{"formula": "Ba₂Pt₆GaP", "sg": "R3̄m", "xc": "DFT (r2SCAN)", "permittivity at 633 nm (ε1)": 7.0, "permittivity at 633 nm (ε2)": 17}
{"formula": "LaYS₃", "sg": "P2₁/m", "xc": "DFT (r2SCAN)", "shear modulus [GPa]": 37.1, "Young's modulus [GPa]": 96.0, "Poisson ratio": 0.29, "density [g/cm³]": 4.49, "hydrostatic bulk modulus [GPa]": 77.0, "universal anisotropy index": 0.15}
{"formula": "CaIn₅Ga", "sg": "P4/mmm", "xc": "DFT (r2SCAN)", "mean Bader basin volume (Ca) [Å³]": 14.8, "mean Bader basin volume (In) [Å³]": 29.0, "mean Bader basin volume (Ga) [Å³]": 20.9}
{"formula": "ZnSnAsP", "sg": "R3m", "case": "at 300 K", "xc": "DFT (r2SCAN)", "median speed (heat carriers along the worst direction) [km/s]": 1.3, "median lifetime (heat carriers along the worst direction) [ps]": 88}
{"formula": "MgRuIrSb", "sg": "F4̄3m", "xc": "DFT (r2SCAN)", "volume [Å³/atom]": 15.5}
{"formula": "NbSi", "sg": "P213", "case": "Ta substituting for Nb, 1 in 16", "xc": "PET-OMat-S (machine-learned potential)", "substitution energy [eV]": 0.09}
{"formula": "RuSi₂", "sg": "Cmce", "case": "holes", "xc": "HSE06 + spin-orbit coupling", "highest power factor over relaxation time (with a coefficient of at least 100 microvolt per K, 300 K) [×10¹⁰ W/(m K² s)]": 1.7}
{"formula": "Ba₃Ru₂IrO₉(101̄1)", "sg": "R3̄m", "case": "a half layer of BaO termination above Ba", "xc": "DFT (r2SCAN)", "surface energy [J/m2]": 0.85}
{"formula": "Li₂SeO₄·H₂O(0 0 1)", "sg": "P2₁", "case": "H termination above O, from the bulk band edges", "xc": "DFT (r2SCAN)", "surface ionization energy [eV]": 7.84}
{"formula": "Li₂TlGaO₄", "sg": "I4̄2m", "xc": "r2SCAN + spin-orbit coupling", "valence spin splitting [meV]": 0.00, "conduction spin splitting [meV]": 0.00, "conduction spin splitting coefficient α [eV Å]": 0.05}
{"formula": "Tl2CaGeBr6", "sg": "R3", "xc": "r2SCAN+rVV10", "electron mass (in the ab plane) [m_e]": 1.1, "electron mass (along c) [m_e]": 0.87}
{"formula": "SnSeTe", "sg": "C2/m", "case": "on the lattice of PtSeTe", "xc": "DFT (PBEsol)", "mean distance to the nearest neighbour [Å]": 2.726, "mean distance from the Sn site to its 6 nearest neighbours [Å]": 2.766}
{"formula": "Sb₂S₃", "sg": "P2₁/m", "xc": "r2SCAN + spin-orbit coupling", "remark": "The undoped crystal's own electrons and holes change the coefficient by 10 μV/K or more up to 10¹⁸ per cm³ at 900 K, and the second set's often at heavier doping and lower temperature too. Those values hang on the gap, and on giving electrons and holes the same relaxation time. r2SCAN usually makes a gap too narrow", "undoped Seebeck coefficient with scattering by density of states (600 K) [μV/K]": -270, "undoped Seebeck coefficient with scattering by density of states (900 K) [μV/K]": -206}
{"formula": "CaMg2S3", "sg": "P-3m1", "xc": "DFT (PBEsol)", "remark": "without LO-TO splitting", "highest zone-center phonon frequency [cm-1]": 370}
{"formula": "PdAl₂", "sg": "Fm3̄m", "case": "Ca atom occupying a Pd lattice site (Ca_{Pd}), 12.5% Ca", "xc": "WC", "density of states within about 0.4 eV of the Fermi level [states/eV per atom]": 0.341}
{"formula": "Ca₂B₂O₅", "sg": "P2₁/c", "case": "holes", "xc": "r2SCAN + spin-orbit coupling", "highest power factor over relaxation time (300 K) [×10¹⁰ W/(m K² s)]": 12, "highest power factor over relaxation time (600 K) [×10¹⁰ W/(m K² s)]": 14, "highest power factor over relaxation time (900 K) [×10¹⁰ W/(m K² s)]": 14}